{"compound": "Hg2InGa2AlS8", "space_group": "C2/m, monoclinic", "method": "HSE06+D3", "magnetic moment per formula unit [μB]": 0.00}